Calculated properties

BiK2LaTe4 (P2/m) | PET-MAD-S 1.6 (machine-learned potential) | cell volume 303.8 Å³ | number of formula units Z 1